{"compound": "FeZn3", "space_group": "P63/mmc", "method": "r2SCAN", "color coordinate L*": 79, "a* value": 0.00, "color parameter b*": 4, "chroma C*": 4}
{"compound": "La2Ni3OsSi4", "space_group": "P-4m2", "method": "r2SCAN", "color coordinate L*": 76, "a* value": -2, "color parameter b*": 2, "chroma C*": 3}
{"compound": "Ni5Sc", "space_group": "F-43m", "method": "r2SCAN", "color coordinate L*": 84, "a* value": 0.00, "color parameter b*": 8, "chroma C*": 8}
{"compound": "Ga7PdY2", "space_group": "P4mm", "method": "r2SCAN", "color coordinate L*": 84, "a* value": 0.00, "color parameter b*": 2, "chroma C*": 2}
{"compound": "Nb2RhIr", "space_group": "P4/mmm", "method": "r2SCAN", "color coordinate L*": 82, "a* value": -2, "color parameter b*": -4, "chroma C*": 4}
{"compound": "As3Rh4TiY2", "space_group": "P-4m2", "method": "r2SCAN", "color coordinate L*": 76, "a* value": 1, "color parameter b*": 0.00, "chroma C*": 1}
{"compound": "AgCa8In2", "space_group": "C2/m", "method": "r2SCAN", "color coordinate L*": 80, "a* value": 1, "color parameter b*": 0.00, "chroma C*": 1}
{"compound": "Ag2CaInZn", "space_group": "Imm2", "method": "r2SCAN", "color coordinate L*": 90, "a* value": -5, "color parameter b*": 11, "chroma C*": 12}
{"compound": "Sc2Ag8Zn", "space_group": "C2/m", "method": "r2SCAN", "color coordinate L*": 77, "a* value": 1, "color parameter b*": 4, "chroma C*": 4}
{"compound": "Mg4N8Ta3Zn", "space_group": "R-3m", "method": "r2SCAN", "color coordinate L*": 54, "a* value": 1, "color parameter b*": -11, "chroma C*": 11}
{"compound": "Ca4Rh", "space_group": "Pm-3m", "method": "r2SCAN", "color coordinate L*": 81, "a* value": -6, "color parameter b*": 11, "chroma C*": 13}
{"compound": "Au3Ca2Y2", "space_group": "R-3m", "method": "r2SCAN", "color coordinate L*": 83, "a* value": -2, "color parameter b*": 21, "chroma C*": 21}
{"compound": "C4Hf2NbSc", "space_group": "P2/m", "method": "r2SCAN", "color coordinate L*": 73, "a* value": 1, "color parameter b*": 3, "chroma C*": 3}
{"compound": "IrPdSi2", "space_group": "Pmc21", "method": "r2SCAN", "color coordinate L*": 71, "a* value": 4, "color parameter b*": -5, "chroma C*": 6}
{"compound": "AlAuNiZr", "space_group": "P63mc", "method": "r2SCAN", "color coordinate L*": 75, "a* value": -3, "color parameter b*": -3, "chroma C*": 4}
{"compound": "In2Ga3Bi", "space_group": "C2/m", "method": "r2SCAN", "color coordinate L*": 89, "a* value": 0.00, "color parameter b*": -1, "chroma C*": 1}